First-principles data

MnRu3Si8 (manganese ruthenium silicide) [P4/mmm, #123]
functional: r²SCAN
calculated density: 5.80 g cm⁻³
energy above the lowest-energy combination of other phases: 135 meV/atom
energy of cohesion: 5.30 eV atom⁻¹
total density of states (TDOS) at EF: 0.22 per eV per atom

amorphous Al2O3-SiO2-La2O3 (33.1 mol% Al2O3 and 14 mol% La2O3, balance SiO2)
functional: a learned potential
mass density (ρ): 3.410 g cm⁻³
number density: 72.873 atoms/nm³
average cation coordination number: 4.697

amorphous Ti86Nb14 oxide
functional: r2SCAN+rVV10
remark: a learned potential made the glass
mass density (ρ): 4.097 g cm⁻³
Young's modulus (Y): 122.020 GPa
average cation coordination number: 5.689
average bond distance: 1.949 angstrom
formation energy E_f: -3.221 eV atom⁻¹

In2TeSe2 [I4_1md, #109]
functional: r2SCAN+rVV10
calculated density: 5.05 g cm⁻³
energy above the lowest-energy combination of other phases: 9 meV/atom
energy of cohesion: 3.22 eV atom⁻¹

BiMoO4 [C2/c], no spin
functional: r2SCAN+rVV10
calculated density: 7.90 g cm⁻³
energy of cohesion: 5.11 eV atom⁻¹
total density of states (TDOS) at EF: 0.58 per eV per atom

AgO (silver oxide) [P4_2/mmc, #131]
functional: r2SCAN+rVV10
calculated density: 7.19 g cm⁻³
energy of cohesion: 3.18 eV atom⁻¹
total density of states (TDOS) at EF: 0.425 per eV per atom
experiment: AgO (P21/c): density = 7.44 g/cm³ (293 K)

Cu9Ge (copper germanide) [P4/mmm, #123]
functional: r²SCAN
calculated density: 8.66 g cm⁻³
energy above the lowest-energy combination of other phases: 93 meV/atom
energy of cohesion: 3.80 eV atom⁻¹
total density of states (TDOS) at EF: 0.29 per eV per atom

Ir3Co4Rh [P4mm]
functional: GGA-PBEsol
calculated density: 15.57 g cm⁻³
average nearest-neighbor distance ⟨dNN⟩: 2.522 angstrom
a: 2.633 angstrom
c lattice constant: 14.08 angstrom
average nearest-neighbor distance at the 12-coordinate Rh site: 2.671 angstrom

SrZnO2 (strontium zinc oxide) [Cmcm, #63]
functional: r2SCAN+U
calculated density: 5.19 g cm⁻³

Li3N (lithium nitride) [P6/mmm, #191]
functional: r²SCAN
calculated density: 1.33 g cm⁻³
energy above the lowest-energy combination of other phases: -252 meV/atom
energy of cohesion: 2.83 eV atom⁻¹
experiment: density = 1.2954 g/cm³ (hexagonal)

Tc-Mn-Os compound TcMn2Os [P4/mmm, #123]
functional: r²SCAN
calculated density: 12.16 g cm⁻³
energy of cohesion: 5.25 eV atom⁻¹
total density of states (TDOS) at EF: 0.70 per eV per atom

erlichmanite (OsS2)
functional: r²SCAN
calculated density: 9.42 g cm⁻³
energy of cohesion: 5.17 eV atom⁻¹
experiment: density = 9.52 g/cm³ (erlichmanite, from X-ray cell), cohesive energy = 5.11 eV per atom (heats of formation)

Ca-Pt-Sn compound CaPt4Sn12 [Im-3, #204]
functional: r²SCAN
calculated density: 8.78 g cm⁻³
energy above the lowest-energy combination of other phases: 34 meV/atom
energy of cohesion: 4.11 eV atom⁻¹
total density of states (TDOS) at EF: 0.46 per eV per atom

amorphous Co27Ta15W58
functional: r²SCAN
remark: a learned potential made the glass
mass density (ρ): 16.5 g cm⁻³

Bi2MgO6 [P42/mnm]
functional: r2SCAN+U
calculated density: 7.81 g cm⁻³

Sr2MgTeO6 [C2/m]
functional: r2SCAN+rVV10
calculated density: 5.70 g cm⁻³
energy above the lowest-energy combination of other phases: -73 meV/atom
energy of cohesion: 5.16 eV atom⁻¹

Ni2InAlO5 (nickel indium aluminum oxide) [P2_1, #4]
functional: r2SCAN+U
calculated density: 5.88 g cm⁻³
energy above the lowest-energy combination of other phases: 39 meV/atom

BPF6 [Pmmn, #59]
functional: r2SCAN+rVV10
calculated density: 2.35 g cm⁻³
energy above the lowest-energy combination of other phases: 100 meV/atom
energy of cohesion: 4.58 eV atom⁻¹

Ta-W compound TaW2 [I4/mmm, #139]
functional: r²SCAN
calculated density: 18.43 g cm⁻³
energy above the lowest-energy combination of other phases: -8 meV/atom
energy of cohesion: 8.08 eV atom⁻¹
total density of states (TDOS) at EF: 0.38 per eV per atom

Co7B [Im-3m]
functional: r²SCAN
calculated density: 8.51 g cm⁻³
energy above the lowest-energy combination of other phases: 212 meV/atom
energy of cohesion: 4.78 eV atom⁻¹
total density of states (TDOS) at EF: 0.65 per eV per atom

amorphous Hf0.65Si0.3Zr0.05O2
functional: r2SCAN+rVV10
remark: a learned potential made the glass
mass density (ρ): 7.059 g cm⁻³
Young's modulus (Y): 115.643 GPa
average cation coordination number: 5.655
average bond distance: 2.009 angstrom
formation energy E_f: -3.463 eV atom⁻¹

Mg3HgS2Se2 [R3m, #160]
functional: r²SCAN
calculated density: 4.079 g cm⁻³
average nearest-neighbor distance ⟨dNN⟩: 2.512 angstrom
a: 4.152 angstrom
c lattice constant: 40.53 angstrom
average nearest-neighbor distance at the 4-coordinate Mg site: 2.533 angstrom

amorphous Ta0.79Si0.21O2.395
functional: r2SCAN+rVV10
remark: a learned potential made the glass
mass density (ρ): 6.483 g cm⁻³
Young's modulus (Y): 90.563 GPa
average cation coordination number: 5.257
average bond distance: 1.897 angstrom
formation energy E_f: -3.000 eV atom⁻¹

KAgCaSeS [P-1]
functional: r²SCAN
calculated density: 3.266 g cm⁻³
average nearest-neighbor distance ⟨dNN⟩: 2.641 angstrom
a: 5.513 angstrom
lattice parameter b: 7.417 angstrom
c lattice constant: 7.601 angstrom
average nearest-neighbor distance at the 4-coordinate Ca site: 2.823 angstrom

Pb7CdSn24Te32 (lead cadmium tin telluride) [R3m, #160]
functional: HSEsol
calculated density: 7.00 g cm⁻³
energy above the lowest-energy combination of other phases: 8 meV/atom

Cd3Te2Se [Cc, #9]
functional: r2SCAN+rVV10
calculated density: 5.73 g cm⁻³
energy above the lowest-energy combination of other phases: 7 meV/atom
energy of cohesion: 2.53 eV atom⁻¹

MgZnTi2O6 (magnesium zinc titanium oxide) [R3, #146]
functional: r²SCAN
calculated density: 4.55 g cm⁻³
energy above the lowest-energy combination of other phases: 4 meV/atom
energy of cohesion: 5.91 eV atom⁻¹

amorphous Nb2O5/Bi2O3-doped TiO2 (11.2 mol% Nb2O5 and 7.1 mol% Bi2O3)
functional: r2SCAN+rVV10
remark: a learned potential made the glass
mass density (ρ): 4.83 g cm⁻³

amorphous Sn0.64In0.36O1.82
functional: r2SCAN+rVV10
remark: a learned potential made the glass
mass density (ρ): 6.60 g cm⁻³

FeNi12Ge3 (iron nickel germanide) [Im-3m, #229]
functional: r²SCAN
calculated density: 9.24 g cm⁻³
energy above the lowest-energy combination of other phases: 22 meV/atom
energy of cohesion: 4.70 eV atom⁻¹
total density of states (TDOS) at EF: 0.68 per eV per atom

Sm2O3 [Ia-3]
functional: r²SCAN
remark: 4f levels left out
calculated density: 7.09 g cm⁻³
experiment: density = 7310 kg/m³ (cubic)

amorphous HfO2-Al2O3-La2O3-ZrO2 (21.4 mol% ZrO2, 13.8 mol% Al2O3 and 11.9 mol% La2O3, balance HfO2)
functional: r2SCAN+rVV10
remark: a learned potential made the glass
mass density (ρ): 7.07 g cm⁻³